Q: What does DFT (r2SCAN) give for Ca4SnTe5 (#139) (pressure: 1.5 GPa)?
A: The dilatation ΔV/V is -3.376 %.

Task: estimate the DFT (r2SCAN) result for half-Heusler MgNiSb (#216).
Answer: DOS at E_F with SOC 0.47 per eV per atom

Q: What does DFT (r2SCAN) give for ScTaO4 (Pnc2) (at 300 K)?
A: The lattice thermal conductivity is 9.4 W/m·K, the phonon thermal conductivity of the isotopically pure crystal is 9.4 W/m·K, the lattice thermal conductivity of a polycrystal with 100 nm grains is 5.8 W/m·K, the phononic thermal diffusivity is 3.5 mm²/s, the volumetric specific heat at constant volume is 2.66 MJ/(m³ K) and the anharmonic phonon linewidth as a percentage of phonon frequency (weighted by heat capacity) is 1.6.

Q: What does r²SCAN+rVV10 give for Rb4CeDy3S8 (R-3m)?
A: The atomic volume is 27.5 Å^3/atom.